ordered CdTe0.25Se0.75 (space group P-4m2, tetragonal) by r²SCAN+rVV10 -> ΔE for loss of solid elemental Se 1.43 eV per Se atom